First-principles data

* BeTe (F-43m): a thermal average over PBEsol's bands (fitted to HSE06's) m*_cond (electrons, HSE06 bands) 0.352 m_0